Simulation summary

1. Ir$_6$Pb$_5$Ge [R32, no. 155]: SevenNet-0 (machine-learned potential) unit cell volume (hexagonal axes, 36 atoms) 751.1 Å³